DFT (r2SCAN) gives FeCoPd2P2 (P-4m2) a cell volume (Z = 1) of 75.12 Å³ and a volume per atom of 12.52 Å³.